Calculated properties

Calculations on monoclinic Cu2ZrTeSe2 [C2/m] with r²SCAN yield an electron effective mass along b of 0.40 m_0, a me* (16° from a*) of 1.1 m_0 and an electron effective mass at 16° from the c axis of 4.5 m_0.

With r2SCAN+rVV10 shifted to the HSE06 gap, we obtain for monoclinic Cs2NbSe2S [C2/m] a computed absorption onset energy minus bandgap of 0.26 eV, an energy at which direct absorption first reaches 10 per micrometre of 3.44 eV, a direct absorption coefficient at 589 nm of 1.3 per μm and a maximum theoretical PV efficiency for a 0.5-micrometer-thick absorber (direct absorption only) of 13.1 %.